Calculated properties

K1 P1 Pd1 S4 (P4₂/mnm), (112) facet, terminated by half a layer of P over S, from the bulk band edges / r²SCAN+rVV10 / conduction band minimum below the vacuum level: 3.90 eV
Cd3 Hg2 S4 Se1 (I-4m2), (100) facet, film thickness 8.3 Å / HISS / conduction band minimum below the vacuum level: 4.28 eV